Nb₂CN (P4/nmm)
functional: PBE
volume of the conventional unit cell (Z = 2): 88.32 Å³

PdPt3Si8 (Pm-3m)
functional: r2SCAN
volume of the unit cell (Z = 1): 191.3 Å³

WSnCu₆Se₇S (R3m)
functional: HSE06
volume of the unit cell (hexagonal axes, Z = 3): 1080 Å³

Sn₂GeSiSe₈ (Cmm2)
functional: PBEsol
conventional cell volume: 592.6 Å³
number of formula units Z: 2
volume per atom: 24.69 Å³

alpha-tin
functional: LDA
volume of the conventional unit cell (8 atoms): 263.7 Å³
volume per atom: 32.96 Å³

MgHf2Pd2 (P4/mbm)
functional: PBE
conventional cell volume: 193.0 Å³
number of atoms in the cell: 10

FePO₃ (R3m)
functional: AM05
volume of the conventional unit cell (hexagonal axes): 188.2 Å³
number of atoms in the cell: 15

Sr2In3Sn3 (Pmmm)
functional: r2SCAN
unit cell volume: 226.3 Å³
number of atoms in the cell: 8

GaHg₂NaF₈ (P2/m)
functional: r2SCAN
volume of the conventional unit cell: 174.4 Å³
number of formula units Z: 1

VMg₃₀BiO₃₂ (P4/mmm)
functional: r²SCAN+U
conventional cell volume: 620.8 Å³
number of formula units Z: 1
volume per atom: 9.700 Å³

YOs2P2 (I4/mmm)
functional: HSE12s
unit-cell volume: 155.0 Å³
number of atoms in the cell: 10

Hg₂SSe (R3m)
functional: PBE
unit cell volume (hexagonal axes): 346.9 Å³
number of atoms in the cell: 12

K4ZnAs2 (R-3m)
functional: PBE
volume of the unit cell (hexagonal axes): 787.7 Å³
number of atoms in the cell: 21

InYS₃ (R-3)
functional: r²SCAN+rVV10
unit-cell volume (hexagonal axes): 706.5 Å³
number of formula units Z: 6

rocksalt europium(II) sulfide
functional: PBE0
unit-cell volume (8 atoms): 213.2 Å³

iron orthosilicate olivine
functional: r²SCANh
unit cell volume: 303.8 Å³
number of formula units Z: 4

SnMg₃Y₄ (R-3m)
functional: r2SCAN
unit cell volume (hexagonal axes): 646.1 Å³
number of formula units Z: 3

Ge₅Si₉ (C2)
functional: GFN1-xTB (tight binding)
cell volume V: 638.2 Å³
number of formula units Z: 2

MgAl2O4 (I4/mmm)
functional: MACE-MPA-0 (machine-learned potential)
conventional cell volume (Z = 2): 146.3 Å³
volume per atom: 10.45 Å³

rocksalt potassium chloride
functional: SCAN
cell volume: 244.8 Å³
number of formula units Z: 4

Al₆N₂P₃As (P3m1)
functional: revPBE0
unit cell volume: 208.0 Å³
number of atoms in the cell: 12

Cd₂Na₄CS₂ (P4/mmm)
functional: PBE
unit-cell volume (9 atoms): 191.8 Å³

IrCu3 (P4/nmm)
functional: PET-OMat-S (machine-learned potential)
cell volume V: 101.1 Å³
number of atoms in the cell: 8

Au₂SbF₈ (C2/m)
functional: rev-vdW-DF2
cell volume (Z = 2): 340.5 Å³
volume per atom: 15.48 Å³